Compound  Space group  System  Method  Remark  Result
WMn2  Fd-3m  -  OFR2  -  density of states within about 0.4 eV of the Fermi level 1.270 states/eV per atom
Hf₂GeSb  P6₃/mmc  substitutional bismuth impurity at the germanium site, 1 in 8  PBEsol  -  density of states within about 0.4 eV of the Fermi level 0.465 states/eV per atom
Y₅ScCu₄  P4/mmm  -  PBEsol  -  density of states within about 0.4 eV of the Fermi level 0.950 states/eV per atom
TiNi3  Fmmm  -  PBEsol  doubtful: it relaxed to a cell whose proportions differ from the given one's by over 8%  density of states within about 0.4 eV of the Fermi level 0.965 states/eV per atom; highest zone-centre vibration of the computed cell 282.7 cm⁻¹
copper(I) telluride  Cmcm  neutral vacancy on the copper sublattice (10-fold site), 36-atom cell  rVV10  -  density of states within about 0.4 eV of the Fermi level 0.461 states/eV per atom
Mg2ScWO6  R3  Sr substituting for Mg (site 2 of 2), 1 in 8  r2SCAN+D3(BJ)-ATM+SOC  -  density of states within about 0.4 eV of the Fermi level 0.460 states/eV per atom
CuClI  P-1  P-1 order with 54% unlike pairs  LDA  -  density of states within about 0.4 eV of the Fermi level 0.556 states/eV per atom
MgYIn₂O  P4/mmm  -  PBEsol  -  density of states within about 0.4 eV of the Fermi level 0.457 states/eV per atom; highest zone-centre vibration of the computed cell 386.9 cm⁻¹
Cd4Cu2S5O  C2/m  -  r²SCAN  doubtful: it relaxed to a cell whose proportions differ from the given one's by over 8%  density of states within about 0.4 eV of the Fermi level 0.168 states/eV per atom
Ni2Pd4Cu3Sn3  P3m1  -  r²SCAN  -  density of states within about 0.4 eV of the Fermi level 0.462 states/eV per atom
La₂Ni₂GeAs  P-6m2  -  rev-vdW-DF2  -  density of states within about 0.4 eV of the Fermi level 0.730 states/eV per atom
Ni₆SiS₂  I4mm  neutral boron interstitial defect, 36-atom cell  PBEsol  -  density of states within about 0.4 eV of the Fermi level 0.569 states/eV per atom
MnSe  R-3m  neutral Mn vacancy (7-fold site), 24-atom cell  PBEsol  not the ground state; doubtful: the average over energy may be far from the value at the Fermi level itself, and can even change the other way  density of states within about 0.4 eV of the Fermi level 0.737 states/eV per atom
Zr₄Ni₇Ge₆  Im-3m  substitutional antimony impurity at the germanium site, 1 in 12  HSE06  -  density of states within about 0.4 eV of the Fermi level 0.604 states/eV per atom
Fe5Ag2Pt2Ni  Pmm2  -  r²SCAN  -  density of states within about 0.4 eV of the Fermi level 0.564 states/eV per atom; spin polarisation near the Fermi level -53.64 %; largest spin moment on one atom 3.130 μB
TaNb2Pt3Al6  Cmmm  -  r²SCAN  -  density of states within about 0.4 eV of the Fermi level 0.421 states/eV per atom; highest zone-centre vibration of the computed cell 344.3 cm⁻¹
Hf2NiCu3Al2  P3m1  Sc substituting for Hf (14-fold site), 1 in 8  PBEsol  -  density of states within about 0.4 eV of the Fermi level 0.452 states/eV per atom
ZrTi₃Au₄Al₄  C2/m  -  r²SCAN  -  density of states within about 0.4 eV of the Fermi level 0.740 states/eV per atom; highest zone-centre vibration of the computed cell 339.6 cm⁻¹
Mn₂ZrCSi  Cmcm  -  PBEsol  -  density of states within about 0.4 eV of the Fermi level 0.694 states/eV per atom; spin polarisation near the Fermi level -3.95 %; largest spin moment on one atom 0.851 μB
Pt₂In₃  P-3m1  substitutional iron impurity at the indium site (6-fold site), 5.56% Fe  HSE12  -  density of states within about 0.4 eV of the Fermi level 0.215 states/eV per atom; spin polarisation near the Fermi level -11.68 %; net spin moment of the cell 3.723 μB; largest spin moment on one atom 3.624 μB
Mn12Ge2SnSi  Fm-3  -  r2SCAN+rVV10  -  density of states within about 0.4 eV of the Fermi level 0.663 states/eV per atom; spin polarisation near the Fermi level -52.36 %; largest spin moment on one atom 3.687 μB
C₁₀H₆As₄O₄  Fmmm  -  rVV10  -  density of states within about 0.4 eV of the Fermi level 0.069 states/eV per atom
Rh₃Mg₂In  P-3m1  -  PBEsol  -  density of states within about 0.4 eV of the Fermi level 0.528 states/eV per atom; shear modulus (Hill average) 74.65 GPa; Young's modulus (Hill average) 191.6 GPa; highest zone-centre vibration of the computed cell 305.2 cm⁻¹; energy of mixing from RhIn and RhMg in the Pm-3m structure -81.42 meV/atom; Poisson's ratio (Hill average) 0.283
Y2Ge5  Pmmn  -  r2SCAN+rVV10  -  density of states within about 0.4 eV of the Fermi level 0.363 states/eV per atom
LaLu₂Ag  P4mm  -  r²SCAN  -  density of states within about 0.4 eV of the Fermi level 1.276 states/eV per atom; highest zone-centre vibration of the computed cell 113.1 cm⁻¹
Ba₅V₅O₁₄  P-3m1  substitutional bismuth impurity at the vanadium site (site 2 of 3), 1 in 5  AM05  -  density of states within about 0.4 eV of the Fermi level 0.295 states/eV per atom; spin polarisation near the Fermi level 59.28 %; net spin moment of the cell 1.005 μB; largest spin moment on one atom 1.241 μB
CdSnAsP  I2₁2₁2₁  -  PBEsol  -  density of states within about 0.4 eV of the Fermi level 0.091 states/eV per atom; energy of mixing from CdSnAs2 and CdSnP2 in the P-4m2 structure 1.368 meV/atom
Y₄SbBi₃  P2/c  neutral vacancy on the yttrium sublattice (next to 4 Bi and 2 Sb), 32-atom cell  HSE06  -  density of states within about 0.4 eV of the Fermi level 0.256 states/eV per atom
Sc₄Pd₂AgIn  R-3m  neutral scandium antisite on the indium site, 32-atom cell  HSE06  doubtful: the average over energy may be far from the value at the Fermi level itself, and can even change the other way  density of states within about 0.4 eV of the Fermi level 0.527 states/eV per atom
V2Se  P4/nmm  -  r2SCAN+D3(BJ)  -  density of states within about 0.4 eV of the Fermi level 0.748 states/eV per atom
LiMgLaPd2  F222  -  SOGGA  -  density of states within about 0.4 eV of the Fermi level 0.447 states/eV per atom; highest zone-centre vibration of the computed cell 403.8 cm⁻¹; energy of mixing from Mg2LaPd2 and Li2LaPd2 in the I4/mmm structure -19.75 meV/atom
PdTl₆  P4/mmm  -  PBEsol  -  density of states within about 0.4 eV of the Fermi level 0.460 states/eV per atom